We ran r2SCAN on Y2Pt6Sn (C2/m) and found that its reflectance (450 nm) is 54 %, its reflectance (550 nm) is 56 %, its reflectance (633 nm) is 56 % and its reflectance (650 nm) is 57 %.
We ran r2SCAN on TiNb3Mn4 (P4/mmm) and found that its reflectance (450 nm) is 63 %, its reflectance (550 nm) is 64 %, its reflectance (633 nm) is 61 % and its reflectance (650 nm) is 61 %.
We ran r2SCAN on RhIr2Ga8 (C2/m) and found that its reflectance (450 nm) is 49 %, its reflectance (550 nm) is 50 %, its reflectance (633 nm) is 50 % and its reflectance (650 nm) is 51 %.
When La4SI5 (C2/m) is calculated with r2SCAN+rVV10, the reflectance (450 nm) is 13 %, the reflectance (550 nm) is 24 %, the reflectance (633 nm) is 33 % and the reflectance (650 nm) is 36 %.
When Mg3RhIn3Ge2 (P-62m) is calculated with r2SCAN, the reflectance (450 nm) is 60 %, the reflectance (550 nm) is 57 %, the reflectance (633 nm) is 62 % and the reflectance (650 nm) is 62 %.
When V2SnC (R-3m) is calculated with r2SCAN, the reflectance (450 nm) is 50 %, the reflectance (550 nm) is 48 %, the reflectance (633 nm) is 52 % and the reflectance (650 nm) is 52 %.
When ZrAuGaAl (Pmmm) is calculated with r2SCAN, the reflectance (450 nm) is 50 %, the reflectance (550 nm) is 49 %, the reflectance (633 nm) is 51 % and the reflectance (650 nm) is 51 %.
We ran r2SCAN on Ti2VCu (P4/mmm) and found that its reflectance (450 nm) is 45 %, its reflectance (550 nm) is 52 %, its reflectance (633 nm) is 50 % and its reflectance (650 nm) is 50 %.
When Ca3Ni4B4N3 (I4/mmm) is calculated with r2SCAN, the reflectance (450 nm) is 40 %, the reflectance (550 nm) is 48 %, the reflectance (633 nm) is 48 % and the reflectance (650 nm) is 48 %.
When fcc Zr is calculated with r2SCAN, the reflectance (450 nm) is 52 %, the reflectance (550 nm) is 54 %, the reflectance (633 nm) is 59 % and the reflectance (650 nm) is 60 %.
When Ag2ZnSn (P4/mmm) is calculated with r2SCAN, the reflectance (450 nm) is 79 %, the reflectance (550 nm) is 80 %, the reflectance (633 nm) is 75 % and the reflectance (650 nm) is 77 %.
When Ag2TaSe4 (P-42m) is calculated with r2SCAN+rVV10, the reflectance (450 nm) is 28 %, the reflectance (550 nm) is 18 %, the reflectance (633 nm) is 16 % and the reflectance (650 nm) is 16 %.
When La5Cu2Zn5 (C2/m) is calculated with r2SCAN, the reflectance (450 nm) is 54 %, the reflectance (550 nm) is 62 %, the reflectance (633 nm) is 66 % and the reflectance (650 nm) is 66 %.
We ran r2SCAN on MgTi2Pd8 (C2/m) and found that its reflectance (450 nm) is 60 %, its reflectance (550 nm) is 59 %, its reflectance (633 nm) is 58 % and its reflectance (650 nm) is 59 %.
When Mg8Ir2Ag (C2/m) is calculated with r2SCAN, the reflectance (450 nm) is 60 %, the reflectance (550 nm) is 62 %, the reflectance (633 nm) is 60 % and the reflectance (650 nm) is 60 %.
When Yb3Pd2Ga9 (Immm) is calculated with r2SCAN, the reflectance (450 nm) is 56 %, the reflectance (550 nm) is 60 %, the reflectance (633 nm) is 59 % and the reflectance (650 nm) is 58 %.